Computed values

PET-OMat-S (machine-learned potential) run on beta-cesium tin bromide finished: volume of the conventional unit cell = 405.7 Å³, number of atoms in the cell = 10
r²SCAN+rVV10 run on InAg2CsBr6 [R3] finished: volume of the conventional unit cell (hexagonal axes, Z = 3) = 924.9 Å³
r²SCAN+U run on Mn2Na2Cl3F3 [R32] finished: volume of the conventional unit cell (hexagonal axes, 30 atoms) = 543.3 Å³
SCAN run on TlAuLi2 [F-43m] finished: volume of the conventional unit cell (Z = 4) = 274.6 Å³